DFT results

## NaAg3TiTe4 in P-43m
HSE06 results
calculated E_gap: 1.87 eV

## SrTl2O2 in R-3m
HSEsol results
calculated E_gap: 2.32 eV

## WTa₃Sn₂MgLiO₁₆ in P-42₁m, tetragonal
HSE06 results
calculated E_gap: 4.06 eV

## Mn2TiV3(PO4)6 in R3
r2SCAN results
calculated E_gap: 0.00 eV

## Ti2O3 in Immm
HSE06 results
calculated E_gap: 1.54 eV
observed: Ti2O3 (R-3c): band gap = 0.1 eV

## KCsS₂ in Imm2, orthorhombic, on the lattice of CsRbS2
HSEsol results
calculated E_gap: 2.75 eV

## zircon-type ZrSiO₄
HSE06 results
calculated E_gap: 6.52 eV
observed: band gap = 6.5 eV (body-centred tetragonal, approximate experimental value)

## Hg0.486Cd0.514Te in F-43m, random alloy
HSE06 results
calculated E_gap: 0.73 eV

## K2CaNb2O7 in I4/mmm
HSE06 results
calculated E_gap: 2.89 eV

## Cu₅Pt₂Ge in Pbam, orthorhombic, (100) slab, 5.2 Å film
PBEsol results
calculated E_gap: 0.00 eV

## Y₂Se₃ in P-3m1, trigonal
GW (G0W0 from r2SCAN) results
calculated E_gap: 2.15 eV

## antifluorite K2O in Fm-3m
PBEsol results
calculated E_gap: 1.85 eV

## LiAc2RuO6 in C2/m
r2SCAN results
calculated E_gap: 1.25 eV

## BiPS4 in Ibca
HSE06 results
calculated E_gap: 2.48 eV

## CdSr₂BaTe₄ in P2/m, monoclinic
MN15 results
calculated E_gap: 2.40 eV

## GaAgOS in P2₁/c, monoclinic
sX-LDA results
calculated E_gap: 1.48 eV